Within DFT (r2SCAN), FePd2Pt2 (I4/mmm, #139) (remark: metallic, and in good metals electrons carry most of the heat) is found to have a B/G of 2.89, a v_l of 4.53 km/s, a transverse elastic wave velocity v_t of 2.20 km/s, a mean sound velocity v_m of 2.48 km/s, a Debye temperature θ_D of 302 K and a lower limit of lattice thermal conductivity of 0.83 W/m·K.
Within DFT (r2SCAN), CaCd2 (Imma, #74) (remark: metallic, and in good metals electrons carry most of the heat) is found to have a B/G of 2.58, a v_l of 3.38 km/s, a transverse elastic wave velocity v_t of 1.71 km/s, a mean sound velocity v_m of 1.91 km/s, a Debye temperature θ_D of 192 K and a lower limit of lattice thermal conductivity of 0.43 W/m·K.
CaYZn10 (Pmmm) was studied in DFT (r2SCAN) (remark: metallic, and in good metals electrons carry most of the heat), where its B/G equals 1.52, its v_l equals 4.88 km/s, its transverse elastic wave velocity v_t equals 2.89 km/s, its mean sound velocity v_m equals 3.20 km/s, its Debye temperature θ_D equals 372 K and its lower limit of lattice thermal conductivity equals 0.90 W/m·K.
Within r2SCAN+rVV10, C12H14N4O3 (P-1, #2) is found to have a B/G of 2.58, a v_l of 3.61 km/s, a transverse elastic wave velocity v_t of 1.83 km/s, a mean sound velocity v_m of 2.05 km/s, a Debye temperature θ_D of 292 K and a lower limit of lattice thermal conductivity of 0.93 W/m·K.
V2FeNiIr2Al2 (P-4m2, #115) was studied in DFT (r2SCAN) (remark: metallic, and in good metals electrons carry most of the heat), where its B/G equals 3.29, its v_l equals 5.39 km/s, its transverse elastic wave velocity v_t equals 2.51 km/s, its mean sound velocity v_m equals 2.82 km/s, its Debye temperature θ_D equals 358 K and its lower limit of lattice thermal conductivity equals 1.0 W/m·K.
Within DFT (r2SCAN), Ir2In5 (C2/c, #15) (remark: metallic, and in good metals electrons carry most of the heat) is found to have a B/G of 2.64, a v_l of 3.77 km/s, a transverse elastic wave velocity v_t of 1.89 km/s, a mean sound velocity v_m of 2.12 km/s, a Debye temperature θ_D of 230 K and a lower limit of lattice thermal conductivity of 0.56 W/m·K.
Sc3Zn2Al (P4/mmm, #123) was studied in DFT (r2SCAN) (remark: metallic, and in good metals electrons carry most of the heat), where its B/G equals 1.71, its v_l equals 5.82 km/s, its transverse elastic wave velocity v_t equals 3.34 km/s, its mean sound velocity v_m equals 3.71 km/s, its Debye temperature θ_D equals 415 K and its lower limit of lattice thermal conductivity equals 0.99 W/m·K.
Sr3Ca4Sn3N2 (Cmmm, #65) was studied in DFT (r2SCAN) (remark: metallic, and in good metals electrons carry most of the heat), where its B/G equals 1.29, its v_l equals 4.66 km/s, its transverse elastic wave velocity v_t equals 2.88 km/s, its mean sound velocity v_m equals 3.17 km/s, its Debye temperature θ_D equals 318 K and its lower limit of lattice thermal conductivity equals 0.66 W/m·K.
Within DFT (r2SCAN), Sc4RuCu2 (R-3m) (remark: metallic, and in good metals electrons carry most of the heat) is found to have a B/G of 2.03, a v_l of 5.17 km/s, a transverse elastic wave velocity v_t of 2.82 km/s, a mean sound velocity v_m of 3.14 km/s, a Debye temperature θ_D of 353 K and a lower limit of lattice thermal conductivity of 0.85 W/m·K.
Ba6Ir2Au (P-31m, #162) was studied in DFT (r2SCAN) (remark: metallic, and in good metals electrons carry most of the heat), where its B/G equals 2.38, its v_l equals 2.35 km/s, its transverse elastic wave velocity v_t equals 1.22 km/s, its mean sound velocity v_m equals 1.36 km/s, its Debye temperature θ_D equals 115 K and its lower limit of lattice thermal conductivity equals 0.21 W/m·K.
BiNbF10 (P-1) was studied in r2SCAN+rVV10, where its B/G equals 1.36, its v_l equals 2.64 km/s, its transverse elastic wave velocity v_t equals 1.61 km/s, its mean sound velocity v_m equals 1.78 km/s, its Debye temperature θ_D equals 216 K and its lower limit of lattice thermal conductivity equals 0.54 W/m·K.
Within DFT (r2SCAN), WPt4Cu3 (I4/mmm, #139) (remark: metallic, and in good metals electrons carry most of the heat) is found to have a B/G of 2.62, a v_l of 4.49 km/s, a transverse elastic wave velocity v_t of 2.26 km/s, a mean sound velocity v_m of 2.53 km/s, a Debye temperature θ_D of 313 K and a lower limit of lattice thermal conductivity of 0.86 W/m·K.
Within r2SCAN+rVV10, Sc2Te3 (C2/m, #12) is found to have a B/G of 1.49, a v_l of 3.91 km/s, a transverse elastic wave velocity v_t of 2.33 km/s, a mean sound velocity v_m of 2.58 km/s, a Debye temperature θ_D of 248 K and a lower limit of lattice thermal conductivity of 0.50 W/m·K.
Ba2Mg5Zn4 (C2/m, #12) was studied in DFT (r2SCAN) (remark: metallic, and in good metals electrons carry most of the heat), where its B/G equals 2.56, its v_l equals 3.57 km/s, its transverse elastic wave velocity v_t equals 1.81 km/s, its mean sound velocity v_m equals 2.03 km/s, its Debye temperature θ_D equals 201 K and its lower limit of lattice thermal conductivity equals 0.44 W/m·K.
antifluorite Rb2Te was studied in r2SCAN+rVV10, where its B/G equals 2.54, its v_l equals 2.51 km/s, its transverse elastic wave velocity v_t equals 1.27 km/s, its mean sound velocity v_m equals 1.43 km/s, its Debye temperature θ_D equals 115 K and its lower limit of lattice thermal conductivity equals 0.21 W/m·K.
Within DFT (r2SCAN), yavapaiite-type BaZr(PO4)2 is found to have a B/G of 1.70, a v_l of 5.33 km/s, a transverse elastic wave velocity v_t of 3.06 km/s, a mean sound velocity v_m of 3.40 km/s, a Debye temperature θ_D of 410 K and a lower limit of lattice thermal conductivity of 1.0 W/m·K.
TiPt5Al (P4/mmm, #123) was studied in DFT (r2SCAN) (remark: metallic, and in good metals electrons carry most of the heat), where its B/G equals 2.12, its v_l equals 4.70 km/s, its transverse elastic wave velocity v_t equals 2.53 km/s, its mean sound velocity v_m equals 2.82 km/s, its Debye temperature θ_D equals 336 K and its lower limit of lattice thermal conductivity equals 0.87 W/m·K.
NiZn13 (C2/m, #12) was studied in DFT (r2SCAN) (remark: metallic, and in good metals electrons carry most of the heat), where its B/G equals 2.43, its v_l equals 4.50 km/s, its transverse elastic wave velocity v_t equals 2.32 km/s, its mean sound velocity v_m equals 2.60 km/s, its Debye temperature θ_D equals 322 K and its lower limit of lattice thermal conductivity equals 0.88 W/m·K.
NaCr5Se8 (C2/m, #12) was studied in DFT (r2SCAN), where its B/G equals 1.81, its v_l equals 4.17 km/s, its transverse elastic wave velocity v_t equals 2.36 km/s, its mean sound velocity v_m equals 2.62 km/s, its Debye temperature θ_D equals 281 K and its lower limit of lattice thermal conductivity equals 0.64 W/m·K.
Within r2SCAN+U, Co2(TeO3)F2 (Pnma, #62) is found to have a B/G of 1.87, a v_l of 5.05 km/s, a transverse elastic wave velocity v_t of 2.82 km/s, a mean sound velocity v_m of 3.14 km/s, a Debye temperature θ_D of 402 K and a lower limit of lattice thermal conductivity of 1.1 W/m·K.
SnSiTe3 (P-31m, #162) was studied in r2SCAN+rVV10 (remark: metallic, and in good metals electrons carry most of the heat), where its B/G equals 2.12, its v_l equals 2.75 km/s, its transverse elastic wave velocity v_t equals 1.48 km/s, its mean sound velocity v_m equals 1.65 km/s, its Debye temperature θ_D equals 156 K and its lower limit of lattice thermal conductivity equals 0.32 W/m·K.
Within DFT (r2SCAN), YBiO2F2 (P-4m2, #115) is found to have a B/G of 3.04, a v_l of 5.11 km/s, a transverse elastic wave velocity v_t of 2.45 km/s, a mean sound velocity v_m of 2.75 km/s, a Debye temperature θ_D of 339 K and a lower limit of lattice thermal conductivity of 0.96 W/m·K.
GeI2 (P6_3mc, #186) was studied in r2SCAN+rVV10, where its B/G equals 1.77, its v_l equals 2.50 km/s, its transverse elastic wave velocity v_t equals 1.42 km/s, its mean sound velocity v_m equals 1.58 km/s, its Debye temperature θ_D equals 143 K and its lower limit of lattice thermal conductivity equals 0.27 W/m·K.
CaNi2O4 (C2/c) was studied in r2SCAN+U, where its B/G equals 3.19, its v_l equals 5.85 km/s, its transverse elastic wave velocity v_t equals 2.75 km/s, its mean sound velocity v_m equals 3.09 km/s, its Debye temperature θ_D equals 413 K and its lower limit of lattice thermal conductivity equals 1.3 W/m·K.